Computed values

Sc2TaGe2 [P4/mbm] by r²SCAN => mean Bader basin volume (Sc) 11.2 Å³, mean Bader basin volume (Ta) 23.2 Å³, mean Bader basin volume (Ge) 23.6 Å³
C10H12AgF3N2O2 [P-1] by r2SCAN+rVV10 => mean Bader basin volume (Ag) 20.1 Å³, mean Bader basin volume (C) 8.0 Å³, mean Bader basin volume (O) 16.6 Å³, mean Bader basin volume (N) 13.1 Å³, mean Bader basin volume (H) 5.9 Å³, mean Bader basin volume (F) 14.8 Å³
RaInIO6 [P312] by r²SCAN => mean Bader basin volume (Ra) 30.5 Å³, mean Bader basin volume (In) 12.2 Å³, mean Bader basin volume (I) 8.6 Å³, mean Bader basin volume (O) 16.4 Å³
BaBi7Ti6O24 [P1] by r²SCAN => mean Bader basin volume (Ba) 20.6 Å³, mean Bader basin volume (Bi) 17.8 Å³, mean Bader basin volume (Ti) 7.2 Å³, mean Bader basin volume (O) 12.9 Å³
ScHfPt4Al2 [P-6m2] by r²SCAN => mean Bader basin volume (Sc) 10.3 Å³, mean Bader basin volume (Hf) 13.0 Å³, mean Bader basin volume (Pt) 24.9 Å³, mean Bader basin volume (Al) 6.3 Å³
Th6Cd23 [Fm-3m] by r²SCAN => mean Bader basin volume (Th) 29.3 Å³, mean Bader basin volume (Cd) 22.3 Å³
Y16Mg3Pd4Al [R3m] by r²SCAN => mean Bader basin volume (Y) 23.3 Å³, mean Bader basin volume (Mg) 29.7 Å³, mean Bader basin volume (Pd) 36.8 Å³, mean Bader basin volume (Al) 45.0 Å³
La2Au2Zn15 [R-3m] by r²SCAN => mean Bader basin volume (La) 22.1 Å³, mean Bader basin volume (Au) 21.4 Å³, mean Bader basin volume (Zn) 15.3 Å³
Ba4PdAu3 [Pmm2] by r²SCAN => mean Bader basin volume (Ba) 29.9 Å³, mean Bader basin volume (Pd) 34.1 Å³, mean Bader basin volume (Au) 36.6 Å³
Sc3Zn7Al2 [R-3m] by r²SCAN => mean Bader basin volume (Sc) 12.7 Å³, mean Bader basin volume (Zn) 18.5 Å³, mean Bader basin volume (Al) 14.2 Å³
KCaRhH6 [F-43m] by r²SCAN => mean Bader basin volume (K) 17.4 Å³, mean Bader basin volume (Ca) 14.8 Å³, mean Bader basin volume (Rh) 17.2 Å³, mean Bader basin volume (H) 9.4 Å³
Bi-2223 (Sr2Ca2Bi2Cu3O10) by r2SCAN+U => mean Bader basin volume (Sr) 16.1 Å³, mean Bader basin volume (Ca) 10.9 Å³, mean Bader basin volume (Bi) 23.3 Å³, mean Bader basin volume (Cu) 10.0 Å³, mean Bader basin volume (O) 13.5 Å³
Mg2Pt3Al2 [R-3m] by r²SCAN => mean Bader basin volume (Mg) 6.1 Å³, mean Bader basin volume (Pt) 30.0 Å³, mean Bader basin volume (Al) 6.0 Å³
IrB [Cmcm] by r²SCAN => mean Bader basin volume (Ir) 17.1 Å³, mean Bader basin volume (B) 5.9 Å³
AuIrS2 [P2/c] by r²SCAN => mean Bader basin volume (Au) 24.6 Å³, mean Bader basin volume (Ir) 15.6 Å³, mean Bader basin volume (S) 17.3 Å³
Sc [R-3m] by r²SCAN => mean Bader basin volume (Sc) 23.2 Å³
ZnSb2O(PO4)2 [P212121] by r²SCAN => mean Bader basin volume (Zn) 9.7 Å³, mean Bader basin volume (Sb) 21.3 Å³, mean Bader basin volume (P) 2.8 Å³, mean Bader basin volume (O) 15.6 Å³
CsFePO4·6H2O [Imm2] by r2SCAN+U => mean Bader basin volume (Cs) 40.5 Å³, mean Bader basin volume (Fe) 9.7 Å³, mean Bader basin volume (H) 1.6 Å³, mean Bader basin volume (P) 2.8 Å³, mean Bader basin volume (O) 17.5 Å³
SrMgPdGe2 [I-4m2] by r²SCAN => mean Bader basin volume (Sr) 18.7 Å³, mean Bader basin volume (Mg) 6.3 Å³, mean Bader basin volume (Pd) 24.8 Å³, mean Bader basin volume (Ge) 27.0 Å³
CoRhPd2As2 [P-4m2] by r²SCAN => mean Bader basin volume (Co) 10.6 Å³, mean Bader basin volume (Rh) 14.5 Å³, mean Bader basin volume (Pd) 16.7 Å³, mean Bader basin volume (As) 14.7 Å³
In2Se3 [R-3c] by r2SCAN+rVV10 => mean Bader basin volume (In) 17.4 Å³, mean Bader basin volume (Se) 30.9 Å³
LaScFe2Ge2C [Cm] by r²SCAN => mean Bader basin volume (La) 20.6 Å³, mean Bader basin volume (Sc) 12.1 Å³, mean Bader basin volume (Fe) 13.3 Å³, mean Bader basin volume (Ge) 22.4 Å³, mean Bader basin volume (C) 14.4 Å³
Lu5Sn3O [P63/mcm] by r²SCAN => mean Bader basin volume (Lu) 16.1 Å³, mean Bader basin volume (Sn) 35.6 Å³, mean Bader basin volume (O) 13.7 Å³
EuPt2H6 [P4/mmm] by r²SCAN => mean Bader basin volume (Eu) 17.0 Å³, mean Bader basin volume (Pt) 22.5 Å³, mean Bader basin volume (H) 5.4 Å³
LaPt2Ag2 [I4/mmm] by r²SCAN => mean Bader basin volume (La) 20.6 Å³, mean Bader basin volume (Pt) 23.3 Å³, mean Bader basin volume (Ag) 18.5 Å³
YGa2Al [Cmcm] by r²SCAN => mean Bader basin volume (Y) 16.4 Å³, mean Bader basin volume (Ga) 23.3 Å³, mean Bader basin volume (Al) 14.1 Å³
C18H15NO5 [Cc] by r2SCAN+rVV10 => mean Bader basin volume (C) 9.6 Å³, mean Bader basin volume (H) 6.5 Å³, mean Bader basin volume (O) 15.2 Å³, mean Bader basin volume (N) 13.8 Å³
Ca5MgCl12 [C2/m] by r2SCAN+rVV10 => mean Bader basin volume (Ca) 13.1 Å³, mean Bader basin volume (Mg) 5.7 Å³, mean Bader basin volume (Cl) 33.5 Å³
Fr2PuO5 [P4/mmm] by r2SCAN+U => mean Bader basin volume (Fr) 40.1 Å³, mean Bader basin volume (Pu) 12.6 Å³, mean Bader basin volume (O) 16.7 Å³
Ti7P4 [C2/m] by r²SCAN => mean Bader basin volume (Ti) 11.2 Å³, mean Bader basin volume (P) 21.1 Å³
Sc3Co8Al [R3m] by r²SCAN => mean Bader basin volume (Sc) 10.5 Å³, mean Bader basin volume (Co) 14.7 Å³, mean Bader basin volume (Al) 11.6 Å³
MnSO4 [C2/c] by r2SCAN+U => mean Bader basin volume (Mn) 12.5 Å³, mean Bader basin volume (S) 3.4 Å³, mean Bader basin volume (O) 16.0 Å³